When Li2Mg4Ni2Ag (Cm) is calculated with DFT (r2SCAN), the unit cell volume (Z = 2) is 288.8 Å³ and the volume per atom is 16.04 Å³.

When BaSrHfS$_4$ (P2$_1$/m, monoclinic) is calculated with MACE-MPA-0 (machine-learned potential), the unit cell volume is 421.7 Å³, the number of atoms in the cell is 14 and the volume per atom is 30.12 Å³.

We ran PW91 on ScInAl$_2$O$_6$ (R3, rhombohedral) and found that its unit cell volume (hexagonal axes) is 308.5 Å³ and its number of formula units Z is 3.

We ran DFT (r2SCAN) on Ga$_2$SiTe (I$\bar{4}$2d, tetragonal) and found that its unit cell volume (Z = 4) is 413.0 Å³.

When PtSiS (P2$_1$3, cubic) is calculated with r2SCAN+D4, the unit cell volume is 194.2 Å³ and the number of formula units Z is 4.

We ran DFT (PBEsol) on Ta2Mo5 (I4/mmm) and found that its unit cell volume is 222.2 Å³ and its number of atoms in the cell is 14.

When LiIn3As2Te2 (P-4m2) is calculated with DFT (PBEsol), the unit cell volume is 240.6 Å³, the number of formula units Z is 1 and the volume per atom is 30.07 Å³.

When MgNbPt$_2$ (P4/mmm, tetragonal) is calculated with DFT (r2SCAN), the unit cell volume (Z = 1) is 63.23 Å³.

When B8 aluminium phosphide is calculated with PBE+D3(BJ), the unit cell volume is 62.56 Å³ and the number of formula units Z is 2.

We ran hybrid DFT (HSE06) on Mo$_5$Al (P2/m, monoclinic) and found that its unit cell volume (Z = 1) is 91.31 Å³.

We ran DFT (r2SCAN) on Tb$_2$ReC$_2$ (Pnma, orthorhombic) and found that its unit cell volume is 334.4 Å³, its number of formula units Z is 4 and its volume per atom is 16.72 Å³.

When Al$_2$Ga$_4$P$_3$As$_3$ (P1, triclinic) is calculated with PET-OMat-S (machine-learned potential), the unit cell volume (12 atoms) is 266.9 Å³.

When In$_2$Ga$_2$P$_3$As (Cm, monoclinic) is calculated with PET-OMat-S (machine-learned potential), the unit cell volume is 387.3 Å³, the number of atoms in the cell is 16 and the volume per atom is 24.21 Å³.

We ran DFT-LDA on NiSnO$_2$(OH)$_2$ (P2$_1$, monoclinic) and found that its unit cell volume (16 atoms) is 133.1 Å³ and its volume per atom is 8.320 Å³.

We ran DFT (r2SCAN) on Ti$_6$VCrMn$_8$ (I4/mmm, tetragonal) and found that its unit cell volume is 400.7 Å³ and its number of formula units Z is 2.

We ran DFT (PBEsol) on PbMg$_2$SeTe$_2$ (Imm2, orthorhombic) and found that its unit cell volume is 418.1 Å³, its number of formula units Z is 2 and its volume per atom is 34.84 Å³.

When Li2CaGe (P63mc) is calculated with hybrid DFT (HSE06), the unit cell volume is 169.2 Å³, the number of atoms in the cell is 8 and the volume per atom is 21.15 Å³.

When CsCl-type nickel monosilicide is calculated with RPBE, the unit cell volume (2 atoms) is 23.29 Å³.

When magnesium bismuthide (Mg$_3$Bi$_2$) (R32, rhombohedral) is calculated with DFT (PBE), the unit cell volume (hexagonal axes) is 456.3 Å³ and the number of atoms in the cell is 15.

We ran PET-MAD-S 1.6 (machine-learned potential) on SrAuAs (P$\bar{6}$m2, hexagonal) and found that its unit cell volume is 223.4 Å³ and its number of formula units Z is 3.

We ran DFT (PBE) on Mg2WGeO6 (R3) and found that its unit cell volume (hexagonal axes, 30 atoms) is 342.9 Å³.

We ran DFT-LDA on cadmium telluride (CdTe) and found that its unit cell volume (8 atoms) is 265.0 Å³ and its volume per atom is 33.13 Å³.

When Pb$_3$Bi$_2$O$_8$ (C2/m, monoclinic) is calculated with DFT (r2SCAN), the unit cell volume is 444.9 Å³ and the number of formula units Z is 2.

We ran DFT (PBE) on CdHgSSe (R3m, rhombohedral) and found that its unit cell volume (hexagonal axes) is 339.9 Å³ and its number of formula units Z is 3.

When GeSb$_2$Se$_2$Te$_2$ (I$\bar{4}$m2, tetragonal) is calculated with DFT (r2SCAN), the unit cell volume is 398.5 Å³, the number of atoms in the cell is 14 and the volume per atom is 28.46 Å³.

We ran DFT (r2SCAN) on tin(II) sulfide (SnS) (P$\bar{6}$m2, hexagonal) and found that its unit cell volume is 48.57 Å³ and its number of atoms in the cell is 2.

When In$_6$PAs$_4$Sb (P3m1, trigonal) is calculated with DFT (r2SCAN), the unit cell volume (Z = 1) is 349.4 Å³ and the volume per atom is 29.12 Å³.

When Ti$_2$PdSb$_3$ (P$\bar{4}$m2, tetragonal) is calculated with DFT (PBEsol), the unit cell volume (Z = 1) is 118.3 Å³.

We ran DFT (r2SCAN) on Mg$_2$Cu$_3$Zn (P6$_3$/mmc, hexagonal) and found that its unit cell volume (Z = 2) is 172.7 Å³.

When calcite-type scandium borate is calculated with CHGNet 0.3.0 (machine-learned potential), the unit cell volume (hexagonal axes, 30 atoms) is 308.9 Å³ and the volume per atom is 10.30 Å³.

When Nb$_2$Pt$_9$Al (P4/mmm, tetragonal) is calculated with DFT (r2SCAN), the unit cell volume is 184.8 Å³ and the number of formula units Z is 1.

When MoPt$_4$ (I4/m, tetragonal) is calculated with DFT (r2SCAN), the unit cell volume is 151.9 Å³ and the number of atoms in the cell is 10.